tetragonal AgIn₂PSe₂ (space group I4̄m2), +0.5% equibiaxial strain in (001) by CAM-B3LYP → calculated smallest direct gap 3.413 eV
monoclinic Ag₂Au₃In₂ (space group C2/m) by DFT (r2SCAN) → mean interband ε2 from 800 to 2500 nm 36
ScIn2F5 (space group C2/c) by DFT (r2SCAN) (remark: has imaginary modes) → most imaginary phonon frequency -23 cm-1, highest phonon frequency 552 cm-1, highest longitudinal phonon frequency at gamma 552 cm-1
C12H12CuN10O2 (space group P21/c) by r2SCAN+rVV10 → quadrupole coupling size (O) 7.56 MHz, highest NQR line (O) 2.04 MHz
orthorhombic ScTi₃ (space group Pmmn) by DFT (r2SCAN) → interband ε2 (0.5 eV) 52, interband ε2 (0.75 eV) 45, interband ε2 (1 eV) 33, interband ε2 (1.25 eV) 30, interband ε2 (1.5 eV) 29, interband ε2 (2 eV) 25
Sc2BC2 (space group I4/mmm) by DFT (r2SCAN) → mean Bader charge (Sc) 1.72 e, mean Bader charge (B) 1.47 e, mean Bader charge (C) -2.45 e
Mg2Ir5ZnB2 (space group P4/mbm) by DFT (r2SCAN) → field gradient Vzz (Mg) -0.45 ×10²¹ V/m², quadrupole coupling size (Mg) 2.19 MHz, highest NQR line (Mg) 0.651 MHz, field gradient Vzz (Zn) 1.28 ×10²¹ V/m², field gradient's asymmetry (Zn) 0.00
Mg2SnGeN4 (space group Pmn21), Ni on Sn's site by r2SCAN with HSE06 band edges → unpaired electrons (charge 0) 4, unpaired electrons (charge -1) 3
orthorhombic Pt₂CuZn₈ (space group Immm) by DFT (r2SCAN) → resistivity times mean free path along worst axis 13.5 ×10⁻¹⁶ Ω m²
tolovkite (IrSbS) (space group P213), (110) surface, ending in S over Ir, from the bulk band edges by DFT (r2SCAN) → surface electron affinity 3.7 eV
a-Si–B–N (24 at.% Si, 55 at.% B and 21 at.% N, 2.446 g/cm3) by r2SCAN+rVV10 (remark: a learned potential made the glass; the alloy has partly unmixed; this method failed its lab check; its conductivities tend to be low) → Allen-Feldman thermal conductivity (100 K) 0.426 W/(m K), Allen-Feldman thermal conductivity (150 K) 0.663 W/(m K), Allen-Feldman thermal conductivity (200 K) 0.841 W/(m K), Allen-Feldman thermal conductivity (250 K) 0.969 W/(m K), Allen-Feldman thermal conductivity (400 K) 1.18 W/(m K), Allen-Feldman thermal conductivity (500 K) 1.25 W/(m K)
monoclinic Ba₂Mg₂Sb₃ (space group C2/m) by r2SCAN+rVV10 → shear modulus 24.6 GPa, Young's modulus 60.8 GPa, Poisson ratio 0.23, density 4.80 g/cm³, hydrostatic bulk modulus 37.8 GPa, universal anisotropy index 0.24